- CaZrO3 (10-14) surface [R-3, no. 148], terminated by O over 2 O, from the bulk band edges: DFT-r2SCAN surface ionization potential 6.84 eV